DFT results

r2SCAN+rVV10 with HSE06 band edges predicts that F on O's site in V2O3(SeO3)2 (P21/c) (site 4e at 0.06 0.54 0.84, in the growth that favours it most) (remark: further charges may be stable) has a formation energy E_f of the defect with charge +1 for a Fermi level at the top of the valence band of -1.79 eV and a formation energy E_f of the defect with charge 0 for a Fermi level at the top of the valence band of 0.81 eV. r2SCAN+U predicts that V2MoO6 (P42/mnm) has an unscreened intraband plasma energy of 2.54 eV, a minimum unscreened plasma energy over polarizations of 2.20 eV, an energy of the lowest plasmon mode of 10.45 eV, an opaque-surface solar absorptance α_sol of 74 %, a light transmittance τv of a 10 nm layer of 80 % and a hyperbolic bandwidth of 0.00 eV. r2SCAN+rVV10 predicts that USe₂Br₂ (C2/m, no. 12) has an avg. Bader vol. (U) of 19.6 Å3, an avg. Bader vol. (Se) of 32.0 Å3 and an avg. Bader vol. (Br) of 34.6 Å3. r2SCAN+rVV10 gives V₃Sn (110) grown on InGaP₂ (100) [zincblende (110)] (remark: this method failed a lab check: work of separation) a work of separation (WoS) of 4.02 J m-2. r²SCAN gives La₃BC₃ (Cmcm, no. 63) an imaginary part of the interband dielectric function at 3 eV of 11 and an imaginary part of the interband dielectric function at 5 eV of 5.9. r2SCAN+U predicts that FrNiGaF₆ (Imma, no. 74) has an antiferromagnetic-to-paramagnetic transition temperature of 11 K, a mean-field estimate of the ordering temperature of 36 K, a Curie–Weiss temperature of -36 K, a bandwidth of spin-wave excitations of 9.2 meV, a maximum magnon velocity of 5.0 km/s and a minimum magnon velocity v_min of 1.2 km/s. an independent-particle absorption spectrum (r2SCAN+D4, shifted to HSE06's gap) predicts that Ga₄Ge₃SiSe₄ (R3̄m, no. 166) has a computed optical absorption edge minus bandgap of 0.16 eV, a double refraction for 589 nm light of 0.013 and an index of refraction at 589 nm of 3.26. r²SCAN predicts that Ba2InNbO6 (Fm-3m) has a Nb 4d orbital occupancy per atom of 2.6, a band center ε_4d − E_VBM of occupied Nb states of -3.20 eV, an O 2p orbital occupancy per atom of 5.1 and a band center ε_2p − E_VBM of occupied O states of -1.69 eV. GGA-PBEsol gives a LuNiZnGe₂(103) slab (I4̄m2, no. 119) (spin polarization neglected) a specific surface energy of 0.98 J m-2. GGA-PBEsol predicts that CoPt₂Al₂ (Imm2, no. 44) has an E_f of -0.51 eV/atom. r2SCAN+rVV10 gives RaTeF (C2/m, no. 12) an E above hull of 17 meV atom⁻¹, an energy of cohesion of 4.42 eV/atom, a density of 6.98 g/cc and a formation energy per atom including spin-orbit coupling of -2.727 eV/atom. r²SCAN predicts that Ti₆AlAs₂ (P6̄2m, no. 189) has an As 4p orbital occupancy per atom of 3.9 and a band center ε_4p − EF of occupied As states of -4.03 eV. r²SCAN predicts that Pd₆AuH₃ (P1, no. 1) has an unscreened plasma frequency of 4.96 eV, an rms electron group velocity at EF of 6.55 ×10⁵ m/s, a product of electrical resistivity ρ and carrier mean free path λ of 13.8 ×10⁻¹⁶ Ω m², a min. plasma freq. of 4.78 eV, a maximum plasma frequency of 5.08 eV and a product of resistivity and electron mean free path along the most favourable axis of 13.2 ×10⁻¹⁶ Ω m². HSE gives La-site Zr (Zr_{La}) in perovskite LaLuO₃ a transition level ε(+/0) measured from the VBM of 4.86 eV, a transition level ε(+/0) measured down from the CBM of 1.51 eV, a transition level ε(2−/3−) measured from the VBM of 5.67 eV and a transition level ε(2−/3−) measured down from the CBM of 0.69 eV. HSE06 with spin–orbit coupling predicts that LiSi₂B (P4₂/nmc, no. 137) has an a-axis electrical conductivity per relaxation time σ/τ of the undoped material at 900 K of 0.00051 ×10¹⁸ per Ω m s and a c-axis electrical conductivity per relaxation time σ/τ of the undoped material at 900 K of 0.00047 ×10¹⁸ per Ω m s. r²SCAN predicts that MgSi (P1̄, no. 2) has a cell volume per atom of 18.8 Å³/atom. r²SCAN gives MgNb₂O₆ (C2/m, no. 12) an electron effective mass m* of 2.00 m_e. r²SCAN predicts that VNi6Pd (P4/mmm) has a single-crystal elastic constant C11 of 345 GPa, a single-crystal elastic constant C12 of 118 GPa, a single-crystal elastic constant C13 of 189 GPa, a single-crystal elastic constant C33 of 264 GPa, a single-crystal elastic constant C44 of 129 GPa and a single-crystal elastic constant C66 of 59.9 GPa. r²SCAN predicts that Ca₂CdO₂Cl₂ (C2/m, no. 12) has an E above hull of 24 meV atom⁻¹, an energy of cohesion of 4.38 eV/atom and a density of 3.52 g/cc. r²SCAN gives a KBiO₂(010) slab (C2/c, no. 15) (terminated by K over Bi) an out-of-plane displacement of outer potassium atoms (positive away from the slab centre) of -0.06 Å. r²SCAN gives Y₂Fe₂Sn₂C (C2/m, no. 12) an E_f of -0.42 eV/atom. r2SCAN+rVV10 predicts that Cs2NaScSb2 (Ibam) has a single-crystal elastic constant C44 of 4.8 GPa, a single-crystal elastic constant C55 of 14.3 GPa and a single-crystal elastic constant C66 of 4.8 GPa. GAM gives K₂Na₂MgZn₃P₄ (Fmm2, no. 42) a computed band-gap energy of 1.10 eV. r2SCAN+rVV10 with HSE06 band edges predicts that a film of MnTe (0001) on Ba₂ZrS₄ (110) has a valence-band offset (MnTe minus Ba₂ZrS₄) of 1.70 eV and a conduction-band offset (MnTe minus Ba₂ZrS₄) of 1.40 eV. r²SCAN gives Nd₃Ga (Pm3̄m, no. 221) a density of states at the Fermi level of 1.30 per eV per atom. GGA-PBEsol gives a MgHfIr₂(110) slab (P4/mmm, no. 123) (11.4 Å slab) an E_vac − EF of 4.58 eV. r²SCAN gives La₆Cu₂Al (Immm, no. 71) an average La Bader charge of 0.76 e, an average Cu Bader charge of -1.39 e and an average Al Bader charge of -1.75 e. PET-OMat-S+D3(BJ) (machine-learned potential) gives In₄NSbPAs (Cm, no. 8) (uniaxial strain ε = +1.5% along [010]) a lowest zone-centre optic mode frequency (negative when imaginary) of 36.06 cm⁻¹. r2SCAN+rVV10 predicts that Ba₃Sr₂CaTe₆ (C2/m, no. 12) has an avg. Bader vol. (Ba) of 29.2 Å3, an avg. Bader vol. (Sr) of 20.8 Å3, an avg. Bader vol. (Ca) of 15.8 Å3 and an avg. Bader vol. (Te) of 54.1 Å3. r²SCAN gives ZrNi5B2 (Immm) an unscreened intraband plasma energy of 4.02 eV, a minimum unscreened plasma energy over polarizations of 3.00 eV, an energy of the lowest plasmon mode of 10.02 eV, a quasi-static Q_LSPR (−ε1/ε2) at 633 nm of 0.27, an opaque-surface solar absorptance α_sol of 35 % and a light transmittance τv of a 10 nm layer of 19 %. GGA-PBEsol predicts that CoPt₂IrTe₆ (R3m, no. 160) has a cell volume per atom of 22.6 Å³/atom. HSE gives a Sc₆IrO₁₂(101̄1) slab (R3̄, no. 148) (terminated by 2 O over Sc, from the bulk band edges) a surface electron affinity (EA) of 5.44 eV.